Simulation summary

CsRbTiS3 [C2/m] by r2SCAN + spin-orbit coupling → valence spin splitting 0.00 meV, valence spin splitting coefficient α 0.00 eV Å, conduction spin splitting 0.00 meV, conduction spin splitting coefficient α 0.00 eV Å
YCr3(BO3)4 (yttrium chromium borate) [R32] by r2SCAN+U → shear modulus 75.3 GPa, Young's modulus 200 GPa, Poisson ratio 0.33, density 4.11 g/cm³, hydrostatic bulk modulus 185 GPa, universal anisotropy index 1.9
delafossite cuprous ferrite [R-3m] by r2SCAN+U → free path beyond which half of the heat is carried at 300 K by the Boltzmann equation in r2SCAN+U 73.9 nm, share of the heat-carrying phonons' scattering that is by four-phonon collisions at 300 K by the Boltzmann equation in r2SCAN+U 21.0 %, share of the lattice thermal conductivity in r2SCAN+U at 300 K that is left in grains of 50 nm 43.3 %
ordered CaSe0.2S0.8 [C2/m], T/K = 300 by r2SCAN → frequency below which heat is carried (50%) 82 cm-1, frequency below which heat is carried (90%) 191 cm-1
NaBS2 [R-3c] by r2SCAN → nearest neighbours (B–S) 1.77 Å, nearest neighbours (Na–S) 2.95 Å
RhPTe [P213], T/K = 600 by r2SCAN → frequency below which heat is carried (50%) 68 cm-1, frequency below which heat is carried (90%) 129 cm-1
Ba3Pt4Ga2 [C2/m] by r2SCAN → interband ε2 (3 eV) 10, interband ε2 (5 eV) 5.3
ScPdZn [Cmcm] by r2SCAN → phonon energy below which half of the resistivity at 77 K lies 12 meV
Ti2Ir2PdCuAl2 [P-4m2] by r2SCAN → quadrupole coupling size (Pd) 9.72 MHz, highest NQR line (Pd) 2.92 MHz, field gradient Vzz (Cu) -0.80 ×10²¹ V/m², field gradient's asymmetry (Cu) 0.00, quadrupole coupling size (Cu) 4.26 MHz, highest NQR line (Cu) 2.13 MHz
BaSc2Se4 [Pnma] by HSE06 → theoretical band gap 1.75 eV
Sr2Cu2HfSe5 [C2/m] by r2SCAN → theoretical band gap 0.28 eV
Sc2Ni2Au [P4/mbm] by r2SCAN → states at Fermi level with spin-orbit coupling 0.70 per eV per atom
ordered Mg2.5Zn0.5Ag2 [P4/mmm] by r2SCAN → plasma frequency 7.45 eV, rms Fermi velocity 12.0 ×10⁵ m/s, resistivity times mean free path 11.0 ×10⁻¹⁶ Ω m², lowest plasma frequency 6.96 eV, highest plasma frequency 7.68 eV, resistivity times mean free path along best axis 10.4 ×10⁻¹⁶ Ω m²
MnNi3Ga2 [P4/mmm] by r2SCAN → quadrupole coupling size (Ga) 5.33 MHz, highest NQR line (Ga) 2.66 MHz
LiAgIn2Te4 [I-4] by r2SCAN → net moment 0.00 μB/atom
MgPt(BO3)2 [R-3], valence-band holes by HSE06 + spin-orbit coupling → Seebeck coefficient at 300 K (doping 1e+18 per cm³) 745 μV/K, Seebeck coefficient at 300 K (doping 1e+19 per cm³) 547 μV/K, Seebeck coefficient at 300 K (doping 1e+20 per cm³) 350 μV/K, Seebeck coefficient at 300 K (doping 1e+21 per cm³) 160 μV/K
AgPtF5 [C2/c], electrons by HSE06 + spin-orbit coupling → highest power factor over relaxation time (300 K) 23 ×10¹⁰ W/(m K² s), highest power factor over relaxation time (600 K) 36 ×10¹⁰ W/(m K² s), highest power factor over relaxation time (900 K) 45 ×10¹⁰ W/(m K² s)
TlCuThSe3 [Cmcm] by HSE06 → theoretical band gap 2.42 eV
La3Ni2Pd2Si4 [Immm] by r2SCAN → elastic constant (C11) 174 GPa, elastic constant (C12) 62.9 GPa, elastic constant (C13) 90.6 GPa, elastic constant (C22) 159 GPa, elastic constant (C23) 80.9 GPa, elastic constant (C33) 183 GPa
Y12Ni5Al [Immm] by r2SCAN → interband ε2 (0.5 eV) 59, interband ε2 (0.75 eV) 46, interband ε2 (1 eV) 40, interband ε2 (1.25 eV) 31, interband ε2 (1.5 eV) 25, interband ε2 (2 eV) 17
Cu2NiS4 [Imma] by r2SCAN → unscreened plasma energy of free electrons 3.11 eV, least unscreened plasma energy over polarisations 2.66 eV, lowest plasmon 3.95 eV, width of clear window above plasmon 0.00 eV, plasmonic quality −ε1/ε2 at 633 nm 0.23, sunlight absorbed by an opaque piece 42 %
LaNiAu [C2/m] by r2SCAN → mean Bader basin volume (La) 22.0 Å³, mean Bader basin volume (Ni) 17.9 Å³, mean Bader basin volume (Au) 26.6 Å³
Sc3Am(BO3)4 [C2] by r2SCAN shifted to the HSE06 gap → refractive index at 589 nm (at 56° from a) 1.75, refractive index at 589 nm (along b) 1.81, refractive index at 589 nm (at 33° from c) 1.81
ScZr2Ru4Al [R-3m] by r2SCAN → elastic constant (C11) 289 GPa, elastic constant (C12) 123 GPa, elastic constant (C13) 146 GPa, elastic constant (C33) 273 GPa, elastic constant (C44) 94.8 GPa, elastic constant (C14) 18.2 GPa
LiTiF5 [Immm] by r2SCAN → electron mass (along a) 1.6 m_e, electron mass (along b) 11 m_e, electron mass (along c) 16 m_e
CaPtP [P213], N_i^× center, 24-atom supercell, referenced to the pure elements by BLYP (remark: doubtful: it includes the strain energy of another functional's geometry) → defect formation energy 0.65 eV
BiMoO4Cl [C2/m] by HSE06 → theoretical least direct gap 4.36 eV, theoretical band gap with spin-orbit coupling 3.82 eV, theoretical least direct gap with spin-orbit coupling 3.86 eV
AgVI3 [R-3] by r2SCAN+U+rVV10 → sizes of spin moments (with spin-orbit coupling, V) 2.70 μB, net spin moment (with spin-orbit coupling) 3.00 μB per formula unit
HfNi4Li [F-43m] by AM05 → energy of formation -0.34 eV/atom
KGd2CuMo4O16 [C2/c] by r2SCAN → field gradient Vzz (K) -2.55 ×10²¹ V/m², field gradient's asymmetry (K) 0.63, quadrupole coupling size (K) 3.71 MHz, highest NQR line (K) 1.97 MHz, field gradient Vzz (Gd) -4.98 ×10²¹ V/m², field gradient's asymmetry (Gd) 0.54
La5Cu4Ag [P4/mmm] by r2SCAN → nearest neighbours (La–Cu) 3.14 Å, nearest neighbours (La–Ag) 3.30 Å
perovskite lanthanum lutetium oxide by r2SCAN → energy of formation -3.78 eV/atom